DFT results

| formula | symmetry | functional | result |
|---|---|---|---|
| Cs3La3ZrSe8 | R-3m | r2SCAN + spin-orbit coupling | valence-band spin splitting Δv 0.00 meV; valence-band spin-splitting coefficient α 0.00 eV Å; SOC-induced conduction-band spin splitting 0.00 meV; spin-splitting parameter α of the conduction band 0.00 eV Å |
| monoclinic LuCrO₄Cl | #12 | r2SCAN + spin-orbit coupling | valence-band spin splitting Δv 0.00 meV; valence-band spin-splitting coefficient α 0.00 eV Å; SOC-induced conduction-band spin splitting 0.00 meV; spin-splitting parameter α of the conduction band 0.00 eV Å |
| monoclinic LiNb₃O₈ | #8 | r2SCAN + spin-orbit coupling | valence-band spin splitting Δv 1 meV; SOC-induced conduction-band spin splitting 16 meV |
| hexagonal CsAlPH | #186 | r2SCAN + spin-orbit coupling | valence-band spin splitting Δv 18 meV; SOC-induced conduction-band spin splitting 0.00 meV |
| orthorhombic Li₂AcReN₄ | #31 | r2SCAN + spin-orbit coupling | valence-band spin splitting Δv 3 meV; valence-band spin-splitting coefficient α 0.10 eV Å; SOC-induced conduction-band spin splitting 31 meV |
| orthorhombic Sr(OH)₂ | #62 | r2SCAN + spin-orbit coupling | valence-band spin splitting Δv 0.00 meV; valence-band spin-splitting coefficient α 0.00 eV Å; SOC-induced conduction-band spin splitting 0.00 meV; spin-splitting parameter α of the conduction band 0.00 eV Å |
| monoclinic C₁₂H₆Br₄O₄S | #15 | r2SCAN + spin-orbit coupling | valence-band spin splitting Δv 0.00 meV; valence-band spin-splitting coefficient α 0.00 eV Å; SOC-induced conduction-band spin splitting 0.00 meV; spin-splitting parameter α of the conduction band 0.00 eV Å |
| monoclinic La₃ONS₂ | #12 | r2SCAN + spin-orbit coupling | valence-band spin splitting Δv 0.00 meV; valence-band spin-splitting coefficient α 0.00 eV Å; SOC-induced conduction-band spin splitting 0.00 meV; spin-splitting parameter α of the conduction band 0.00 eV Å |